Computed values

r²SCAN+rVV10 with HSE06 band edges run on Pd4Se(001) deposited on SiC(110) [F-43m] (remark: this method failed a lab check: a barrier's change between two metals on one substrate) finished: Φ_Bn = 0.917 eV, Φ_Bp = 1.31 eV
r²SCAN with HSE06 band edges run on Al2Ge2O7 (space group C2/c), antisite germanium on the aluminum sublattice finished: N_unpaired (q = +1) = 0.00, N_unpaired (q = 0) = 1, N_unpaired (q = -1) = 0.00
HSE06 + spin-orbit coupling run on PtN2S2 (space group C2/m), holes finished: thermoelectric power (TEP) at 300 K with doping of 1e+18 per cubic centimetre = 796 uV/K, thermoelectric power (TEP) at 300 K with doping of 1e+19 per cubic centimetre = 598 uV/K, thermoelectric power (TEP) at 300 K with doping of 1e+20 per cubic centimetre = 400 uV/K, thermoelectric power (TEP) at 300 K with doping of 1e+21 per cubic centimetre = 200 uV/K
PBEsol run on Na2Cd2PSb (space group R3m) (remark: without LO-TO splitting) finished: highest-frequency Γ mode without LO–TO splitting = 262 cm⁻¹
r2SCAN run on Fe4CoIr5 (space group Pmmm) finished: enthalpy of formation = -0.14 eV/atom
r²SCAN with HSE06 band edges run on barium metatantalate (BaTa2O6) (space group P-31m), iron incorporated on the tantalum sublattice finished: ε(-2/-3) − E_v = 5.28 eV, E_c − ε(-2/-3) = 0.65 eV
r2SCAN run on LaIr3Si7 (space group R-3c) finished: elastic tensor component C11 = 349 GPa, elastic tensor component C12 = 94.5 GPa, elastic tensor component C13 = 97.7 GPa, elastic tensor component C33 = 341 GPa, elastic tensor component C44 = 131 GPa, elastic tensor component C14 = -7.5 GPa
r²SCAN+U run on Ba3FeF9 (space group Pnma) finished: average QTAIM atomic volume of Ba = 23.7 Å^3, average QTAIM atomic volume of Fe = 7.1 Å^3, average QTAIM atomic volume of F = 15.2 Å^3
HSE06 run on CsBrF (space group I4/mmm) finished: calculated E_g^dir = 3.93 eV, calculated energy gap including spin-orbit interaction = 3.76 eV
r²SCAN+rVV10 run on K2AgPSe4 (space group Fddd) finished: density-of-states mass of conduction electrons = 0.53 m₀, conduction band effective density of states N_c at 300 K = 9.7e+18 per cm³, energy separation between the two lowest conduction bands = 0.75 eV, m_h* = 1.3 m₀, DOS effective mass m*_DOS (holes) = 2.1 m₀, valence band effective density of states N_v at 300 K = 7.5e+19 per cm³
SevenNet-l3i5 (machine-learned potential) run on TiMo2CN2 (space group Cm) finished: bulk modulus B = 261 GPa
r2SCAN run on Co5Ga (space group Cmmm) finished: net magnetization = 1.51 Bohr magnetons per atom